Calculated properties

The (100) surface plane of tetragonal Nb<sub>4</sub>W<sub>5</sub> (I4/mmm, #139) (film 19.2 angstroms in thickness) was studied in r²SCAN+D3(BJ)-ATM, where its density of states N(E) averaged over approximately E<sub>F</sub> ± 0.2 eV equals 0.669 states/eV per atom. Within DFT-PBEsol, Zr5In2Ge (I4/mmm) (on the lattice of Zr5In2Sn) is found to have a density of states N(E) averaged over approximately E<sub>F</sub> ± 0.2 eV of 0.888 states/eV per atom. Within PBEsol+SOC, NiAs-type CoS (P6<sub>3</sub>/mmc, #194) is found to have a density of states N(E) averaged over approximately E<sub>F</sub> ± 0.2 eV of 0.846 states/eV per atom. Within optB88-vdW, cubic Ru<sub>2</sub>Si (Fm-3m, #225) (under 8 GPa pressure) is found to have a density of states N(E) averaged over approximately E<sub>F</sub> ± 0.2 eV of 1.084 states/eV per atom and an avg. Fermi velocity v<sub>F</sub> of 4.988 10⁵ m/s. Within LDA+SOC, tetragonal LaRuRh<sub>2</sub>B (P4/mmm, #123) (using the ScRuRh<sub>2</sub>B cell parameters) is found to have a density of states N(E) averaged over approximately E<sub>F</sub> ± 0.2 eV of 0.653 states/eV per atom. Within vdW-DF2, PdCoO<sub>2</sub> delafossite (biaxially strained by +2.4% in the (0001) plane) is found to have a density of states N(E) averaged over approximately E<sub>F</sub> ± 0.2 eV of 0.260 states/eV per atom, an avg. Fermi velocity v<sub>F</sub> of 3.527 10⁵ m/s, a strain energy of 12.18 meV/atom and an avg. in-plane stress (+ = tension) of 6.881 GPa. Within r²SCAN+SOC, trigonal MnSF (P3m1, #156) (remark: not the ground state) is found to have a density of states N(E) averaged over approximately E<sub>F</sub> ± 0.2 eV of 0.385 states/eV per atom, a highest spin magnetic moment among all atomic sites of 4.041 μ_B and a maximum absolute local orbital moment of 0.003 μ_B. Within rev-vdW-DF2, Os2O2BrCl3 (C2) is found to have a density of states N(E) averaged over approximately E<sub>F</sub> ± 0.2 eV of 0.267 states/eV per atom. Within DFT-PBEsol, the (10-10) surface plane of trigonal V<sub>4</sub>In<sub>2</sub>CN (P-3m1, #164) (film 5.2 angstroms in thickness) is found to have a density of states N(E) averaged over approximately E<sub>F</sub> ± 0.2 eV of 0.892 states/eV per atom, a spin polarization near E<sub>F</sub> of 12.45 % and a highest spin magnetic moment among all atomic sites of 1.055 μ_B. tetragonal GdSc<sub>2</sub>ZnN (P4/mmm, #123) was studied in LDA+U+SOC, where its density of states N(E) averaged over approximately E<sub>F</sub> ± 0.2 eV equals 0.791 states/eV per atom, its highest spin magnetic moment among all atomic sites equals 6.913 μ_B and its maximum absolute local orbital moment equals 0.002 μ_B. Within AM05, orthorhombic Ag<sub>3</sub>CuSn<sub>2</sub> (Amm2, #38) is found to have a density of states N(E) averaged over approximately E<sub>F</sub> ± 0.2 eV of 0.285 states/eV per atom. monoclinic NbSnS<sub>2</sub>Se<sub>2</sub> (C2/m, #12) (strained +3% in shear between [010] and [001]) was studied in HSE06+D3(BJ), where its density of states N(E) averaged over approximately E<sub>F</sub> ± 0.2 eV equals 0.320 states/eV per atom, its strain energy equals 2.778 meV/atom and its shear stress equals 1.360 GPa. Rh5Cu2 (Immm) was studied in HSEsol, where its density of states N(E) averaged over approximately E<sub>F</sub> ± 0.2 eV equals 0.803 states/eV per atom. Within DFT-PBEsol, tetragonal HfTe<sub>3</sub> (P4/nmm, #129) (remark: doubtful) is found to have a density of states N(E) averaged over approximately E<sub>F</sub> ± 0.2 eV of 0.642 states/eV per atom. monoclinic Sc<sub>6</sub>BC (P2/m, #10) (+1.6% equibiaxial strain in (001), other strain components zero) was studied in DFT-r2SCAN, where its density of states N(E) averaged over approximately E<sub>F</sub> ± 0.2 eV equals 1.085 states/eV per atom, its strain energy equals 5.544 meV/atom and its avg. in-plane stress (+ = tension) equals 2.682 GPa. Within DFT-PBEsol, the (101) surface of Sr4SnP (P4/mmm) (4.4 Å film) is found to have a density of states N(E) averaged over approximately E<sub>F</sub> ± 0.2 eV of 0.752 states/eV per atom. Within DFT-HSE06, tetragonal Sc<sub>4</sub>ZrFe<sub>5</sub> (P4/mmm, #123) (under 2 GPa pressure) is found to have a density of states N(E) averaged over approximately E<sub>F</sub> ± 0.2 eV of 0.537 states/eV per atom, a spin polarization near E<sub>F</sub> of -19.70 % and a highest spin magnetic moment among all atomic sites of 2.535 μ_B. Within DFT-r2SCAN, the (010) surface plane of orthorhombic PdNi<sub>2</sub>P (Cmcm, #63) (film 8.3 angstroms in thickness) is found to have a density of states N(E) averaged over approximately E<sub>F</sub> ± 0.2 eV of 0.587 states/eV per atom. Within AM05, tetragonal Zr<sub>2</sub>PdSb<sub>3</sub> (P-4m2, #115) is found to have a density of states N(E) averaged over approximately E<sub>F</sub> ± 0.2 eV of 0.542 states/eV per atom. Within DFT-PBEsol, VCu8 (I4/mmm) (+4.5% uniaxial strain along [001]) (remark: not the ground state) is found to have a density of states N(E) averaged over approximately E<sub>F</sub> ± 0.2 eV of 0.674 states/eV per atom, a spin polarization near E<sub>F</sub> of 38.69 %, a highest spin magnetic moment among all atomic sites of 1.687 μ_B, a strain energy of 5.143 meV/atom and an axial stress under uniaxial loading (tensile positive) of 3.726 GPa. Within vdW-DF2, TaW4Ru (Cmm2) is found to have a density of states N(E) averaged over approximately E<sub>F</sub> ± 0.2 eV of 0.906 states/eV per atom. cubic GaSe (Fm-3m, #225) was studied in DFT-r2SCAN, where its density of states N(E) averaged over approximately E<sub>F</sub> ± 0.2 eV equals 0.410 states/eV per atom and its avg. Fermi velocity v<sub>F</sub> equals 9.725 10⁵ m/s. rhombohedral Lu<sub>2</sub>GaTe (R-3m, #166) was studied in DFT-PBEsol, where its density of states N(E) averaged over approximately E<sub>F</sub> ± 0.2 eV equals 0.338 states/eV per atom, its avg. Fermi velocity v<sub>F</sub> equals 6.151 10⁵ m/s, its Hill shear modulus equals 32.22 GPa, its modulus of elasticity (Hill average) equals 83.25 GPa, its stiffness matrix element C11 equals 102.3 GPa and its stiffness matrix element C12 equals 37.52 GPa. Within BEEF-vdW, hexagonal ZrTiOSe (P-6m2, #187) is found to have a density of states N(E) averaged over approximately E<sub>F</sub> ± 0.2 eV of 0.730 states/eV per atom.